DFT results

sodium tetrafluoroantimonate (P2₁/c) was studied in r²SCAN+rVV10, where its layer ionisation energy equals 7.19 eV, its layer electron affinity equals 2.02 eV, its layer thickness between outermost nuclei equals 6.15 Å, its layer spacing in the crystal equals 7.80 Å and its shortest contact between layers equals 2.61 Å.